HSE06+D3 predicts that a neutral Se vacancy (site 2 of 3) in Ga8Se3S5 [P3m1] (48-atom cell) has a theoretical largest gap near EF of 1.274 eV and a theoretical HOMO-LUMO energy gap ΔEHL of 1.274 eV. r2SCAN+rVV10 predicts that the In2Ca2SeS4(0001) surface [P-3m1] has a surface energy of 0.14 J/m². HSE06+SOC gives holes in SrLiSbS3 [P21/c] a thermoelectric power at 600 K and a carrier density of 1e+18 cm⁻³ of 659 μV/K, a thermoelectric power at 600 K and a carrier density of 1e+19 cm⁻³ of 461 μV/K, a thermoelectric power at 600 K and a carrier density of 1e+20 cm⁻³ of 270 μV/K and a thermoelectric power at 600 K and a carrier density of 1e+21 cm⁻³ of 108 μV/K. r2SCAN predicts that Bi4O7 [P-1] (temp. 300 K) has a lattice thermal conductivity κL in the a direction of 0.99 W/mK, a lattice thermal conductivity κl in the b direction of 0.89 W/mK and a phonon thermal conductivity parallel to c of 1.4 W/mK. r2SCAN predicts that Al2Co2LaB [P4/mmm] has a La 5d contribution to N(EF) in states per eV per La atom of 0.73, a La 4f contribution to N(EF) in states per eV per La atom of 0.054, a Co 3d contribution to N(EF) in states per eV per Co atom of 0.43, an Al 3p contribution to N(EF) in states per eV per Al atom of 0.27 and a B 2p contribution to N(EF) in states per eV per B atom of 0.11. r2SCAN+rVV10 predicts that Y2LaSe3 [P-3m1] has a number of 5d electrons per lanthanum atom in filled states of 2.2, a number of 4f electrons per lanthanum atom in filled states of 0.2, a La 4f-band center vs. EF (occupied states) of -2.12 eV, a number of 4d electrons per yttrium atom in filled states of 2.1, a number of 4p electrons per selenium atom in filled states of 4.5 and a Se 4p-band center vs. EF (occupied states) of -5.01 eV. r2SCAN+U predicts that FeAl2P3O12 [P1] has a 45 component of the elastic stiffness tensor in Voigt notation of 0.2 GPa, a 46 component of the elastic stiffness tensor in Voigt notation of -0.2 GPa and a 56 component of the elastic stiffness tensor in Voigt notation of 0.2 GPa. r2SCAN predicts that Mo2InCuO8 [C2/c] has an energy above the convex hull of 0.0 meV atom⁻¹, a cohesive energy per atom of 5.22 eV/atom and a density of 6.04 g/cm³. r2SCAN predicts that the AuNiF(041) surface [Cmc21] (outermost layer half a layer of Ni, subsurface F and, on the other side, outermost layer half a layer of Ni, subsurface AuF) has a mean specific surface energy of 0.77 J/m² and a mean tensile surface stress averaged over in-plane directions of 0.4 N/m. r2SCAN predicts that IrNi3Co2 [Cmmm] has an interband contribution to ε2 at 3 eV of 17 and an interband contribution to ε2 at 5 eV of 5.0. TASK gives xenotime-type dysprosium orthoarsenate a theoretical electronic band gap of 0.90 eV. PBEsol predicts that Pd2FeGe3 [Pnma] has a V/N of 14.7 A^3/atom. r2SCAN predicts that Zn12Gd [I4/mmm] has a number of 5d electrons per gadolinium atom in filled states of 3.4, a Gd 5d-band center vs. EF (occupied states) of -2.20 eV, a number of 4f electrons per gadolinium atom in filled states of 7.0, a Gd 4f-band center vs. EF (occupied states) of -5.44 eV, a number of 3d electrons per zinc atom in filled states of 10 and a Zn 3d-band center vs. EF (occupied states) of -7.79 eV. r2SCAN+rVV10 predicts that KTl3Sb2Se6 [C2/m] has a mean Bader charge on potassium atoms of 0.80 e, a mean Bader charge on thallium atoms of 0.61 e, a mean Bader charge on antimony atoms of 1.01 e and a mean Bader charge on selenium atoms of -0.77 e. r2SCAN with HSE06 band edges gives Mg incorporated on the Al sublattice in AlScTeO6 [P-31c] (remark: further charges may be stable) a 300 K emission peak width (FWHM) for capture of a CBM electron by the 0 charge state of 0.70 eV. r2SCAN gives GaCd2AgO4 [I-42m] a mean Bader charge on silver atoms of 0.58 e, a mean Bader charge on cadmium atoms of 1.24 e, a mean Bader charge on gallium atoms of 1.89 e and a mean Bader charge on oxygen atoms of -1.24 e. r2SCAN+U gives quadruple perovskite Mn4Cu3CeO12 a site-projected magnetic moment of Ce of 0.09 Bohr magnetons, a site-projected magnetic moment of Cu of -0.62 Bohr magnetons, a site-projected magnetic moment of Mn of 3.09 Bohr magnetons and a site-projected magnetic moment of O of -0.11 Bohr magnetons. r2SCAN gives LiCaAlN2 [P21/c] (at 600 K) a third- to second-order force ratio F3/F2 in percent at classical thermal displacements of 20, a four-phonon scattering as a percentage of all scattering of heat-carrying phonons of 11 and a percent of lattice heat conduction due to interband phonon tunneling of 16. r2SCAN+rVV10 gives IrTh2Br2 [R-3m] a spectral width of the hyperbolic regime of 0.14 eV and a ⟨ε2^inter⟩ (800–2500 nm) of 9.5. SevenNet-0 (machine-learned potential) predicts that Sc6Sn2C [Fm-3m] (remark: without LO-TO splitting) has a highest-frequency Γ mode without LO–TO splitting of 386 cm⁻¹. HSE06 gives CdZn2Sn3Se3Te3 [P31m] a theoretical electronic band gap of 1.58 eV. r2SCAN gives HfZr2C2 [Immm] a ρλ along the worst axis of 21.5 ×10⁻¹⁶ Ω m². r2SCAN+rVV10 gives WTa2S6 [C2/m] a reflectivity for light of wavelength 450 nm of 43 %, a reflectivity for light of wavelength 550 nm of 42 %, a reflectivity for light of wavelength 633 nm of 39 % and a reflectivity for light of wavelength 650 nm of 38 %. r2SCAN+rVV10 gives ScAs(100)/MgAs4(101) (remark: this method failed a lab check: work of separation) an ideal work of separation of 0.815 J/m². r2SCAN predicts that the Ge/Si(001) heterojunction with P on an interfacial Ge or Si site (1.69·10¹⁴ at./cm²) has an impurity energy at the interface relative to the Si interior of 0.04 eV, an impurity energy at the interface relative to the Ge interior of -0.31 eV and a solute energy difference (germanium interior minus silicon interior) of 0.35 eV. r2SCAN predicts that Rb2HgPdF6 [Fm-3m] has an EFG tensor eigenvalue Vzz for Rb of -0.089 ×10²¹ V/m², a η of the EFG at Rb of 0.00, an unsigned quadrupole coupling constant (QCC) of Rb of 0.288 MHz, a highest ν_NQR(Rb) of 0.144 MHz, an EFG tensor eigenvalue Vzz for F of 13.3 ×10²¹ V/m² and a η of the EFG at F of 0.00. r2SCAN gives Ir5MoSc2B2 [P4/mbm] a DOS at EF with SOC of 0.47 per eV per atom. HSE06 gives AlCuGeS4 [I-4] an ε∞ of 5.82, a refractive index of 2.41, a n_max − n_min of 0.048, a reflectance in the transparent region below the gap of 0.171 and an electronic polarizability of 20.7 Å³ per formula unit. r2SCAN gives ordered Hf0.5Ti0.5Sb0.5As0.5 [P63mc] an EFG tensor eigenvalue Vzz for As of 2.09 ×10²¹ V/m², a η of the EFG at As of 0.00, an unsigned quadrupole coupling constant (QCC) of As of 15.7 MHz and a highest ν_NQR(As) of 7.85 MHz. HSEsol gives ordered GaSb0.5P0.5 [P-4m2] a magnetization M of 0.00 μB per atom. r2SCAN predicts that Ca3Zn9Si2 [Immm] has a density of states at the Fermi energy of 0.37 per eV per atom. r2SCAN gives Cu3PtPd2 [Cmmm] a formation energy of -0.13 eV/atom.